Calculated properties

When orthorhombic Co2(AsO4)(OH) [No. 58] is calculated with r2SCAN+U, the electric field gradient Vzz at H is 4.28 ×10²¹ V/m², the quadrupole asymmetry parameter for hydrogen is 0.02, the size of the H NMR quadrupolar coupling CQ is 0.296 MHz, the highest pure quadrupole resonance frequency of hydrogen is 0.223 MHz, the electric field gradient Vzz at As is 1.68 ×10²¹ V/m² and the quadrupole asymmetry parameter for arsenic is 0.91.

When Sr3In4Ga2 [C2/m] is calculated with r2SCAN meta-GGA, the electric field gradient Vzz at Ga is 3.14 ×10²¹ V/m², the quadrupole asymmetry parameter for gallium is 0.59, the size of the Ga NMR quadrupolar coupling CQ is 13.0 MHz and the highest pure quadrupole resonance frequency of gallium is 6.86 MHz.

When hexagonal Mg3RuAg2In3 intermetallic [No. 189] is calculated with r2SCAN meta-GGA, the electric field gradient Vzz at Mg is 0.57 ×10²¹ V/m², the quadrupole asymmetry parameter for magnesium is 0.96, the size of the Mg NMR quadrupolar coupling CQ is 2.75 MHz, the highest pure quadrupole resonance frequency of magnesium is 0.734 MHz, the electric field gradient Vzz at Ru is 3.04 ×10²¹ V/m² and the quadrupole asymmetry parameter for ruthenium is 0.00.

When MgCrO3 [Pnma] is calculated with r2SCAN+U, the electric field gradient Vzz at Mg is -1.68 ×10²¹ V/m², the quadrupole asymmetry parameter for magnesium is 0.49, the size of the Mg NMR quadrupolar coupling CQ is 8.09 MHz, the highest pure quadrupole resonance frequency of magnesium is 2.33 MHz, the electric field gradient Vzz at Cr is 6.08 ×10²¹ V/m² and the quadrupole asymmetry parameter for chromium is 0.91.

We ran r2SCAN meta-GGA on LuNiSn4 [Cmmm] and found that its electric field gradient Vzz at Lu is 1.53 ×10²¹ V/m², its quadrupole asymmetry parameter for lutetium is 0.56, its size of the Lu NMR quadrupolar coupling CQ is 129 MHz, its highest pure quadrupole resonance frequency of lutetium is 26.7 MHz, its electric field gradient Vzz at Ni is 0.72 ×10²¹ V/m² and its quadrupole asymmetry parameter for nickel is 0.07.

We ran r2SCAN meta-GGA on orthorhombic V5Zn intermetallic [No. 65] and found that its electric field gradient Vzz at Zn is -5.34 ×10²¹ V/m², its quadrupole asymmetry parameter for zinc is 0.70, its size of the Zn NMR quadrupolar coupling CQ is 15.8 MHz and its highest pure quadrupole resonance frequency of zinc is 4.38 MHz.

We ran r2SCAN+U on cubic Tl4CaMn3F12 (thallium calcium manganese fluoride) [No. 229] and found that its electric field gradient Vzz at Tl is 1.57 ×10²¹ V/m², its quadrupole asymmetry parameter for thallium is 0.00, its electric field gradient Vzz at Ca is 0.00 ×10²¹ V/m², its electric field gradient Vzz at Mn is -2.01 ×10²¹ V/m², its quadrupole asymmetry parameter for manganese is 0.00 and its size of the Mn NMR quadrupolar coupling CQ is 16.0 MHz.

When orthorhombic Y8Mg intermetallic [No. 69] is calculated with r2SCAN meta-GGA, the electric field gradient Vzz at Mg is -0.08 ×10²¹ V/m², the quadrupole asymmetry parameter for magnesium is 0.51, the size of the Mg NMR quadrupolar coupling CQ is 0.395 MHz and the highest pure quadrupole resonance frequency of magnesium is 0.113 MHz.

When HfPd6Cu2 [C2/m] is calculated with r2SCAN meta-GGA, the electric field gradient Vzz at Hf is -8.06 ×10²¹ V/m², the quadrupole asymmetry parameter for hafnium is 0.18, the size of the Hf NMR quadrupolar coupling CQ is 657 MHz, the highest pure quadrupole resonance frequency of hafnium is 140 MHz, the electric field gradient Vzz at Cu is -2.24 ×10²¹ V/m² and the quadrupole asymmetry parameter for copper is 0.48.

When monoclinic LaAu3Zn9 intermetallic [No. 12] is calculated with r2SCAN meta-GGA, the electric field gradient Vzz at La is 6.67 ×10²¹ V/m², the quadrupole asymmetry parameter for lanthanum is 0.24, the size of the La NMR quadrupolar coupling CQ is 33.2 MHz and the highest pure quadrupole resonance frequency of lanthanum is 7.08 MHz.

When tetragonal Hf2Pt2Sn intermetallic [No. 127] is calculated with r2SCAN meta-GGA, the electric field gradient Vzz at Sn is 4.05 ×10²¹ V/m² and the quadrupole asymmetry parameter for tin is 0.00.

When orthorhombic BaCrF5 (barium chromium fluoride) [No. 19] is calculated with r2SCAN+U, the electric field gradient Vzz at Ba is -3.64 ×10²¹ V/m², the quadrupole asymmetry parameter for barium is 0.49, the size of the Ba NMR quadrupolar coupling CQ is 20.7 MHz, the highest pure quadrupole resonance frequency of barium is 10.8 MHz, the electric field gradient Vzz at Cr is -2.49 ×10²¹ V/m² and the quadrupole asymmetry parameter for chromium is 0.13.

We ran r2SCAN meta-GGA on rhombohedral Cs4Na2ScGaF12 [No. 166] and found that its electric field gradient Vzz at Na is 0.00 ×10²¹ V/m², its electric field gradient Vzz at Sc is 0.42 ×10²¹ V/m², its quadrupole asymmetry parameter for scandium is 0.00, its size of the Sc NMR quadrupolar coupling CQ is 2.26 MHz, its highest pure quadrupole resonance frequency of scandium is 0.483 MHz and its electric field gradient Vzz at Ga is -0.99 ×10²¹ V/m².

When hexagonal AuPbSb (gold lead antimonide) [No. 186] is calculated with r2SCAN+rVV10, the electric field gradient Vzz at Pb is 10.0 ×10²¹ V/m², the quadrupole asymmetry parameter for lead is 0.00, the electric field gradient Vzz at Sb is 1.51 ×10²¹ V/m², the quadrupole asymmetry parameter for antimony is 0.00, the size of the Sb NMR quadrupolar coupling CQ is 19.8 MHz and the highest pure quadrupole resonance frequency of antimony is 5.93 MHz.

We ran r2SCAN meta-GGA on stannite CuZn2GaSe4 and found that its electric field gradient Vzz at Se is 13.2 ×10²¹ V/m² and its quadrupole asymmetry parameter for selenium is 0.56.

When orthorhombic ScHf2NiIr2Al3 [No. 38] is calculated with r2SCAN meta-GGA, the electric field gradient Vzz at Sc is 2.90 ×10²¹ V/m², the quadrupole asymmetry parameter for scandium is 0.07, the size of the Sc NMR quadrupolar coupling CQ is 15.4 MHz and the highest pure quadrupole resonance frequency of scandium is 3.30 MHz.

We ran r2SCAN meta-GGA on orthorhombic BaPd4B (barium palladium boride) [No. 62] and found that its electric field gradient Vzz at Ba is -10.2 ×10²¹ V/m², its quadrupole asymmetry parameter for barium is 0.86, its size of the Ba NMR quadrupolar coupling CQ is 58.0 MHz, its highest pure quadrupole resonance frequency of barium is 32.4 MHz, its electric field gradient Vzz at B is -0.64 ×10²¹ V/m² and its quadrupole asymmetry parameter for boron is 0.52.

When monoclinic La4ZnIn intermetallic [No. 12] is calculated with r2SCAN meta-GGA, the electric field gradient Vzz at Zn is -2.43 ×10²¹ V/m², the quadrupole asymmetry parameter for zinc is 0.78, the size of the Zn NMR quadrupolar coupling CQ is 7.18 MHz, the highest pure quadrupole resonance frequency of zinc is 1.97 MHz, the electric field gradient Vzz at In is 4.68 ×10²¹ V/m² and the quadrupole asymmetry parameter for indium is 0.17.

We ran r2SCAN meta-GGA on monoclinic LiPbLuSe3 (lithium lead lutetium selenide) [No. 12] and found that its electric field gradient Vzz at Lu is -1.27 ×10²¹ V/m², its quadrupole asymmetry parameter for lutetium is 0.44, its size of the Lu NMR quadrupolar coupling CQ is 107 MHz and its highest pure quadrupole resonance frequency of lutetium is 22.5 MHz.

When tetragonal Mg2Ag2Zn5Al intermetallic [No. 127] is calculated with r2SCAN meta-GGA, the electric field gradient Vzz at Al is -1.79 ×10²¹ V/m², the quadrupole asymmetry parameter for aluminum is 0.00, the size of the Al NMR quadrupolar coupling CQ is 6.36 MHz and the highest pure quadrupole resonance frequency of aluminum is 1.91 MHz.

When Ca2Pd2Sn [Immm] is calculated with r2SCAN meta-GGA, the electric field gradient Vzz at Ca is -1.85 ×10²¹ V/m², the quadrupole asymmetry parameter for calcium is 0.75, the size of the Ca NMR quadrupolar coupling CQ is 1.82 MHz, the highest pure quadrupole resonance frequency of calcium is 0.367 MHz, the electric field gradient Vzz at Pd is 9.68 ×10²¹ V/m² and the quadrupole asymmetry parameter for palladium is 0.61.

When Zr3TiZn4 [P4/mmm] is calculated with r2SCAN meta-GGA, the electric field gradient Vzz at Ti is 0.38 ×10²¹ V/m², the quadrupole asymmetry parameter for titanium is 0.45, the size of the Ti NMR quadrupolar coupling CQ is 2.29 MHz and the highest pure quadrupole resonance frequency of titanium is 0.481 MHz.

We ran r2SCAN meta-GGA on orthorhombic SrPtAl intermetallic [No. 57] and found that its electric field gradient Vzz at Sr is -6.68 ×10²¹ V/m², its quadrupole asymmetry parameter for strontium is 0.59, its size of the Sr NMR quadrupolar coupling CQ is 49.2 MHz, its highest pure quadrupole resonance frequency of strontium is 7.97 MHz, its electric field gradient Vzz at Al is -2.11 ×10²¹ V/m² and its quadrupole asymmetry parameter for aluminum is 0.35.

When monoclinic Sr4Rh2Zn3 intermetallic [No. 12] is calculated with r2SCAN meta-GGA, the electric field gradient Vzz at Rh is 8.47 ×10²¹ V/m² and the quadrupole asymmetry parameter for rhodium is 0.71.

When hexagonal RbCuTe (rubidium copper telluride) [No. 187] is calculated with r2SCAN+rVV10, the electric field gradient Vzz at Rb is -4.23 ×10²¹ V/m², the quadrupole asymmetry parameter for rubidium is 0.00, the size of the Rb NMR quadrupolar coupling CQ is 13.7 MHz, the highest pure quadrupole resonance frequency of rubidium is 6.83 MHz, the electric field gradient Vzz at Cu is 9.71 ×10²¹ V/m² and the quadrupole asymmetry parameter for copper is 0.00.

When Zr3Ti2Sn3 [P63/mcm] is calculated with r2SCAN meta-GGA, the electric field gradient Vzz at Zr is -3.57 ×10²¹ V/m², the quadrupole asymmetry parameter for zirconium is 0.83, the size of the Zr NMR quadrupolar coupling CQ is 15.2 MHz, the highest pure quadrupole resonance frequency of zirconium is 4.13 MHz, the electric field gradient Vzz at Ti is -2.57 ×10²¹ V/m² and the quadrupole asymmetry parameter for titanium is 0.00.

When rhombohedral La2Ge2Se [No. 166] is calculated with r2SCAN+rVV10, the electric field gradient Vzz at La is -0.16 ×10²¹ V/m², the quadrupole asymmetry parameter for lanthanum is 0.00, the size of the La NMR quadrupolar coupling CQ is 0.819 MHz, the highest pure quadrupole resonance frequency of lanthanum is 0.176 MHz, the electric field gradient Vzz at Ge is -11.2 ×10²¹ V/m² and the quadrupole asymmetry parameter for germanium is 0.00.

When monoclinic Ba12RhPt5 intermetallic [No. 12] is calculated with r2SCAN+rVV10, the electric field gradient Vzz at Rh is -0.86 ×10²¹ V/m² and the quadrupole asymmetry parameter for rhodium is 0.07.

We ran r2SCAN meta-GGA on monoclinic Ba2Y(BO3)2Cl [No. 11] and found that its electric field gradient Vzz at Y is 1.65 ×10²¹ V/m², its quadrupole asymmetry parameter for yttrium is 0.48, its electric field gradient Vzz at Cl is -1.36 ×10²¹ V/m², its quadrupole asymmetry parameter for chlorine is 0.75, its size of the Cl NMR quadrupolar coupling CQ is 2.69 MHz and its highest pure quadrupole resonance frequency of chlorine is 1.47 MHz.

When monoclinic La2RuAgGa intermetallic [No. 11] is calculated with r2SCAN meta-GGA, the electric field gradient Vzz at Ga is -10.5 ×10²¹ V/m², the quadrupole asymmetry parameter for gallium is 0.40, the size of the Ga NMR quadrupolar coupling CQ is 43.3 MHz and the highest pure quadrupole resonance frequency of gallium is 22.2 MHz.

We ran r2SCAN+rVV10 on H3PO4 [P21/c] and found that its electric field gradient Vzz at P is -1.79 ×10²¹ V/m² and its quadrupole asymmetry parameter for phosphorus is 0.49.

When rhombohedral Li2TcI6 (lithium technetium iodide) [No. 148] is calculated with r2SCAN+rVV10, the electric field gradient Vzz at Li is 0.00 ×10²¹ V/m², the electric field gradient Vzz at Tc is -0.28 ×10²¹ V/m², the quadrupole asymmetry parameter for technetium is 0.62, the size of the Tc NMR quadrupolar coupling CQ is 0.883 MHz, the highest pure quadrupole resonance frequency of technetium is 0.142 MHz and the electric field gradient Vzz at I is 45.4 ×10²¹ V/m².